At the HISS level, As3SeS2Cl3 in P1 (ordered, space group P1, 53% unlike pairs) shows a computed bandgap energy of 2.5 eV. At the DFT (r2SCAN) level, tetragonal CdP2 shows a shear modulus μ of 30.0 GPa, a Young's modulus (Y) of 77.5 GPa, a Poisson's ratio ν of 0.29, a calculated density of 4.13 g/cm³, a K of 62.0 GPa and a universal anisotropy of 0.22. In the lab, CdP2 (α, Pna21) shows a density of 4.18 g/cm³ (single crystal, X-ray). According to DFT (r2SCAN), Co5MnSc2B2 in P4/mbm has a scandium 3d density of states at the Fermi energy per eV per scandium atom of 0.22, a manganese 3d density of states at the Fermi energy per eV per manganese atom of 0.29, a cobalt 3d density of states at the Fermi energy per eV per cobalt atom of 0.33 and a boron 2p density of states at the Fermi energy per eV per boron atom of 0.14. According to DFT (LDA), Mo2InTlO8 in P-3m1 has an elastic-constant Debye temperature T_D of 196.3 K. According to r2SCAN with HSE06 band edges, interstitial N (N_{i}) in orthorhombic SnMgN2 (atomic chemical potentials pinned by the products of host decomposition) (remark: further charges may be stable) has a defect formation energy ΔH_D,q (q = +3, E_F = E_V) of 1.39 eV, a defect formation energy ΔH_D,q (q = +2, E_F = E_V) of 1.43 eV, a defect formation energy ΔH_D,q (q = +1, E_F = E_V) of 2.04 eV, a defect formation energy ΔH_D,q (q = 0, E_F = E_V) of 3.68 eV and a defect formation energy ΔH_D,q (q = -1, E_F = E_V) of 6.27 eV. At the r2SCAN+D3(BJ)-ATM level, a 2D slab of SbSeCl in C2/m (2-layer) shows a cleavage energy of 0.2 J m⁻². At the r2SCAN+rVV10 level, Zn2MgCl6 in Ibam shows a density of states effective mass for electrons of 0.46 m_e, an effective density of states for electrons at T = 300 K of 7.8e+18 cm^-3, a spacing of the two lowest CBs of 0.95 eV, a hole effective mass m_h* of 4.6 m_e, a hole density-of-states effective mass of 5.5 m_e and an effective density of states in the valence band at 300 K of 3.2e+20 cm^-3. According to DFT (r2SCAN), Zn4Sc5La in P4/mmm has a L* (CIELAB colour) of 79, a CIELAB red-green coordinate a* of 0.00, a CIELAB b* of 3 and a CIELAB chroma C* of 3.